First-principles data

- CsOsCl6 (R-3m): r2SCAN+rVV10 shifted to the HSE06 gap ordinary refractive index at 589 nm 2.49, refractive index at 589 nm for light polarized along c 2.40
- Na2Ga2OSe3 (C2): SevenNet-0 (machine-learned potential) E_f -1.1 eV/atom
- AgCuPdF6 (P4_2nm): r2SCAN shifted to the HSE06 gap refractive index extrapolated to infinite wavelength 4.63, high-frequency relative permittivity 21.4, real part of the complex refractive index at 589 nm 1.40, zero-frequency electronic birefringence Δn(0) 1.852, optical anisotropy Δn (589 nm) 0.102, photon energy at which the direct absorption coefficient reaches 1 μm⁻¹ 0.47 eV
- ZrMnPt2 (I4/mmm): r²SCAN mean Bader charge on zirconium atoms 1.77 e, mean Bader charge on manganese atoms 0.75 e, mean Bader charge on platinum atoms -1.26 e
- C10H12O4 (P-1): r2SCAN+rVV10 2p-projected electron count per C site in the occupied bands 2.7, occupied C 2p band centre relative to the VBM -5.16 eV, 1s-projected electron count per H site in the occupied bands 0.7, occupied H 1s band centre relative to the VBM -5.60 eV, 2p-projected electron count per O site in the occupied bands 4.4, occupied O 2p band centre relative to the VBM -3.92 eV
- Sr2CrBr6 (P2_1/c): r2SCAN+U+rVV10 VB effective density of states at room temperature 3.3e+20 per cm³, energy separation to the next valence band of the same spin 0.00 eV, energy separation between the spin-up and spin-down valence-band maxima 1.73 eV
- V2TiZr2N5 (R3m), uniaxially strained by -1.5% along [0001]: r²SCAN DOS near EF (about ±0.2 eV) 0.505 states/eV per atom, strain-induced change in total energy 2.295 meV per atom, stress along the uniaxial loading direction (positive for tension) -4.861 GPa
- BaYCuS2Te (Cmcm), at the lattice parameters of BaLaCuS2Te: HSE06 calculated lowest direct band-gap energy E_dir 1.513 eV
- PdRuF6 (R-3): r²SCAN G 21.5 GPa, E-modulus 54.1 GPa, lateral contraction ratio ν 0.26, ρ 5.09 g cm⁻³, bulk modulus B 35.8 GPa, A^U 3.5
- C3H9Cl2CuNO2 (P2_1/c): r2SCAN+rVV10 Curie temp. 1.1 K, magnetic transition temperature from mean-field theory (MFT) 2.8 K, TCW 2.8 K, spin-wave bandwidth 2.9 meV
- Ta8Sn (I4/mmm): r²SCAN DOS at the Fermi level (SOC included) 1.03 per eV per atom
- Cs2RbCrH6 (Fm-3m): r²SCAN mean Bader charge on cesium atoms 0.79 e, mean Bader charge on rubidium atoms 0.79 e, mean Bader charge on chromium atoms 1.28 e, mean Bader charge on hydrogen atoms -0.61 e
- K3Cu2HgF9 (P-3m1): r²SCAN absolute local spin moment on Cu including SOC 0.76 μ_B, total spin magnetic moment with spin-orbit coupling 1.99 μB per formula unit
- C17H17ClN2O3 (P-1), electron self-trapping: r2SCAN+rVV10 E_trap 0.84 eV, level depth from the CBM (E_CBM − E) 2.14 eV, strain energy of the distorted lattice 1.30 eV
- Rh3Zn2Ga (Cmmm): r²SCAN 4d-projected electron count per Rh site in the occupied bands 8.6, centroid of the occupied Rh 4d PDOS (EF = 0) -2.20 eV, 3d-projected electron count per Zn site in the occupied bands 10, centroid of the occupied Zn 3d PDOS (EF = 0) -6.86 eV, 4s-projected electron count per Ga site in the occupied bands 1.1, centroid of the occupied Ga 4s PDOS (EF = 0) -7.30 eV
- tetragonal InGaAs2(112) [zincblende (110)] on orthorhombic AlInN2(100) [wurtzite (11-20)]: r2SCAN+rVV10 work of separation 1.26 J/m², shortest nearest-neighbor distance across the interface 1.93 angstrom, interface dipole 0.55 eV
- FePb2 (I4/mcm): PBEsol DOS near EF (about ±0.2 eV) 0.798 states/eV per atom, spin polarization near the Fermi level -43.56 %, modulus of rigidity (Hill average) 37.10 GPa, aggregate Young's modulus Y (VRH) 94.25 GPa, elastic modulus C11 119.7 GPa, elastic modulus C12 30.56 GPa
- rhombohedral BaGeF6(01-12) on cubic BaSnO3(110): r2SCAN+rVV10 work of separation 1.44 J/m², shortest nearest-neighbor distance across the interface 1.79 angstrom, interface dipole 0.108 eV
- brucite (Mg(OH)2): r2SCAN+rVV10 (remark: the highest polar mode's) long-wavelength transverse optical (TO) phonon frequency 3795 1/cm
- RbK3Na2As2 (P3m1), uniaxially strained by -3% along [11-20]: PBEsol calculated lowest direct band-gap energy E_dir 0.145 eV
- CuP (Cmcm): r²SCAN 3d-projected electron count per Cu site in the occupied bands 9.7, centroid of the occupied Cu 3d PDOS (EF = 0) -3.62 eV, 3p-projected electron count per P site in the occupied bands 3.8, centroid of the occupied P 3p PDOS (EF = 0) -4.81 eV
- AgNO3 (R3c): r²SCAN average vibrational frequency of the silver atoms 72 1/cm, average vibrational frequency of the nitrogen atoms 906 1/cm, average vibrational frequency of the oxygen atoms 461 1/cm
- La2Au3GaAl4 (P-4m2): r²SCAN 5d-projected electron count per La site in the occupied bands 2.2, centroid of the occupied La 5d PDOS (EF = 0) -2.23 eV, 4f-projected electron count per La site in the occupied bands 0.1, centroid of the occupied La 4f PDOS (EF = 0) -1.85 eV, 5d-projected electron count per Au site in the occupied bands 9.5, centroid of the occupied Au 5d PDOS (EF = 0) -5.47 eV
- layered LiCoO2 (R-3m), (0001) face, without spin polarization: r²SCAN surface energy σ 1.2 J/m²